At the DFT (PBEsol) level, double perovskite La<sub>2</sub>MgTiO<sub>6</sub> shows a computed band gap E<sub>g</sub> of 3.26 eV.

At the HSE06 hybrid DFT level, C<sub>10</sub>H<sub>8</sub>CoN<sub>14</sub> in C2/c shows a computed band gap E<sub>g</sub> of 3.46 eV.

According to B1WC, C<sub>6</sub>H<sub>14</sub>Cl<sub>4</sub>CoP<sub>2</sub> in P2<sub>1</sub>/c has a computed band gap E<sub>g</sub> of 3.77 eV.

At the HSE06 hybrid DFT level, SrAgCrTe<sub>3</sub> in P2<sub>1</sub>/m shows a computed band gap E<sub>g</sub> of 0.48 eV.

At the DFT-LDA level, Ti<sub>2</sub>Co<sub>3</sub>Ir in R-3m shows a computed band gap E<sub>g</sub> of 0.00 eV.

According to HSE06 hybrid DFT, the (100) surface of In<sub>2</sub>Sn<sub>5</sub> in Immm (slab thickness = 5.0 Å) has a computed band gap E<sub>g</sub> of 0.00 eV.

According to HSE06+D3, a two-dimensional (2D) nanosheet of ordered In<sub>0.5</sub>Ga<sub>0.5</sub>Se in Pmma (2-layer slab) has a computed band gap E<sub>g</sub> of 2.07 eV.

At the r2SCAN+rVV10+SOC level, Hf<sub>2</sub>SnSe<sub>5</sub>Te in Cm shows a computed band gap E<sub>g</sub> of 0.00 eV.

At the HSE06 hybrid DFT level, NbAsO<sub>4</sub> in Pnna shows a computed band gap E<sub>g</sub> of 3.71 eV.

At the DD-RSH-CAM level, BaSm5Al3Si9ON20 in P1 (remark: 4f levels left out) shows a computed band gap E<sub>g</sub> of 4.66 eV.

According to r2SCAN meta-GGA, RaCaGe in P4/nmm has a computed band gap E<sub>g</sub> of 0.27 eV.

At the B1WC level, YSc<sub>2</sub>In<sub>3</sub>Te<sub>6</sub> in C2/m (remark: doubtful) shows a computed band gap E<sub>g</sub> of 0.29 eV.

According to DD-RSH-CAM with spin-orbit coupling, La<sub>3</sub>ScO<sub>6</sub> in Ia-3 has a computed band gap E<sub>g</sub> of 5.07 eV.

According to HSE06 hybrid DFT, a random alloy of Ni0.25Mg0.75PdF6 in R-3 has a computed band gap E<sub>g</sub> of 3.52 eV.

At the HSE06 hybrid DFT level, Zn2CoF6 in C2/c shows a computed band gap E<sub>g</sub> of 4.51 eV.

According to DFT-LDA, LiSrCuF6 in P312 (+2.25% uniaxial strain along [1-100]) has a computed band gap E<sub>g</sub> of 0.74 eV.